* HgAl2O4 (No. 82): r2SCAN shifted to the HSE06 gap refractive index at long wavelengths 1.80, electronic permittivity 3.23, refractive index at 589 nm 1.84, birefringence at long wavelengths 0.050, birefringence at 589 nm 0.053, Abbe number 23
* Cs2ReI2Cl4 (I4/mmm): r2SCAN+rVV10 theoretical least direct gap 1.97 eV, theoretical band gap with spin-orbit coupling 1.48 eV
* NbRh3Sn2 (No. 74): r2SCAN states at Fermi level with spin-orbit coupling 0.38 per eV per atom
* Ba3GaN3 (No. 62): HSEsol theoretical band gap 1.9 eV
* YAu6Al (No. 12): r2SCAN reflectance (450 nm) 58 %, reflectance (550 nm) 66 %, reflectance (633 nm) 68 %, reflectance (650 nm) 69 %
* GeIrS3 (No. 11): r2SCAN+rVV10 exfoliation energy 21.1 meV/Å², exfoliation energy 46 meV/atom, exfoliation energy from a better stacking 23.9 meV/Å², layer states at Fermi level 0.18 per eV per atom, layer band overlap 0.52 eV
* Rb5RuO4 (No. 129): HSE06 theoretical least direct gap 0.19 eV
* (100)-oriented SnSeTe surface (No. 12), 11.6 Å film: HSE06 (remark: doubtful: it includes the strain energy of another functional's geometry) surface energy -0.1 J/m²
* La3Hg2 (No. 139): r2SCAN states at the Fermi level per eV per atom of its element (La 5d) 1.05, states at the Fermi level per eV per atom of its element (La 4f) 0.12, states at the Fermi level per eV per atom of its element (Hg 5d) 0.032
* Y5PS4 (No. 87): r2SCAN nearest neighbours (Y–P) 2.74 Å, nearest neighbours (Y–S) 2.78 Å
* L12 CrPd3 (No. 221): SOGGA density of states within about 0.4 eV of the Fermi level 1.199 states/eV per atom, largest spin moment on one atom 3.053 μB
* Au6Zn8Ga (No. 148): r2SCAN interband ε2 (0.5 eV) 54, interband ε2 (0.75 eV) 31, interband ε2 (1 eV) 22, interband ε2 (1.25 eV) 16, interband ε2 (1.5 eV) 14, interband ε2 (2 eV) 22
* TaP (Fm-3m): LDA formation energy -0.5 eV per atom
* ScAgSn (P-62m), electrons: r2SCAN+SOC (remark: The undoped crystal's own electrons and holes change the coefficient by 10 μV/K or more up to 10²¹ per cm³ at 300 K, up to 10²¹ at 600 K and up to 10²¹ at 900 K, and the second set's often at heavier doping and lower temperature too. Those values, of which some even have their sign reversed, hang on the overlap, and on giving electrons and holes the same relaxation time. r2SCAN can close a real gap. HSE06 gives these bands no gap) Seebeck coefficient at 900 K (doping 1e+18 per cm³) 8 μV/K, Seebeck coefficient at 900 K (doping 1e+19 per cm³) 7 μV/K, Seebeck coefficient at 900 K (doping 1e+20 per cm³) 5 μV/K, Seebeck coefficient at 900 K (doping 1e+21 per cm³) -11 μV/K
* Sr2SbO2Te2 (No. 12): r2SCAN+rVV10 absorption of a small sphere in water (400 to 700 nm) 6.4 μm²/μm³, absorption of a small sphere in water (700 to 1350 nm) 2.6 μm²/μm³
* LaAcCuO4 (I4mm): r2SCAN energy above hull 17 meV/atom, cohesive energy 6.08 eV/atom, density 8.34 g/cm³, formation energy with spin-orbit coupling -2.832 eV/atom
* CdxMg1−xSe (x = 0.375)–GaAs0.125P0.0625Sb0.8125 heterointerface on Cd0.375Mg0.625Se(110): HSE06+SOC hole barrier from the first layer into the second -1.997 eV, theoretical first layer's gap 2.579 eV, theoretical second layer's gap 0.607 eV
* AgAuTeSe3 (No. 11), n-type conduction: r2SCAN+SOC (remark: The undoped crystal's own electrons and holes change the coefficient by 10 μV/K or more up to 10¹⁹ per cm³ at 300 K, up to 10²⁰ at 600 K and up to 10²⁰ at 900 K, and the second set's often at heavier doping and lower temperature too. Those values, of which some even have their sign reversed, hang on the overlap, and on giving electrons and holes the same relaxation time. r2SCAN can close a real gap. HSE06 gives these bands a gap of 0.28 eV) Seebeck coefficient at 900 K (doping 1e+18 per cm³) 3 μV/K, Seebeck coefficient at 900 K (doping 1e+19 per cm³) -9 μV/K, Seebeck coefficient at 900 K (doping 1e+20 per cm³) -104 μV/K, Seebeck coefficient at 900 K (doping 1e+21 per cm³) -97 μV/K
* Tl3YU2Se6 (No. 12): r2SCAN+rVV10 energy above hull 12 meV/atom, cohesive energy 4.63 eV/atom, density 7.72 g/cm³, formation energy with spin-orbit coupling -1.275 eV/atom
* SrAu6Al (P4/mmm): r2SCAN mean Bader basin volume (Sr) 18.6 Å³, mean Bader basin volume (Au) 23.9 Å³, mean Bader basin volume (Al) 5.5 Å³
* Ce6Mg23Si (No. 225): r2SCAN energy given off on taking up N2 6.08 eV per molecule, mass that the first step takes up as N2 3.1 %
* Ni (001) on a KBr (001) (rock salt type) substrate: r2SCAN+rVV10 (remark: this method failed a lab check: a work of adhesion's change between two substrates) work of separation 0.56 J/m², work of adhesion (at most twice the metal's surface energy) 0.56 J/m², contact angle 144 degrees
* CdAl4As4S (No. 160), +0.5% biaxial strain in the (10-10) plane: SevenNet-l3i5 (machine-learned potential) energy relative to the unstrained cell 0.411 meV/atom, mean in-plane stress, positive in tension 0.545 GPa
* Y6BiAs3S2 (No. 12): r2SCAN states at the Fermi level per eV per atom of its element (Y 4d) 0.45, states at the Fermi level per eV per atom of its element (Bi 6s) 0.003, states at the Fermi level per eV per atom of its element (Bi 6p) 0.12, states at the Fermi level per eV per atom of its element (As 4s) 0.003, states at the Fermi level per eV per atom of its element (As 4p) 0.070, states at the Fermi level per eV per atom of its element (S 3p) 0.054